Simulation summary

FeCo3B4 (Pm), element: Fe by r²SCAN, contact part → Fe contact hyperfine field B_c 6.3 T